Computed values

DFT (r2SCAN) run on intermetallic Ca₈ZnAg₃ [P422] (remark: doubtful: the cell and its end members may not have kept one structure) finished: excess enthalpy over a mechanical mixture of I4/mcm Ca₂Ag and I4/mcm Ca₂Zn = 0.217 meV per atom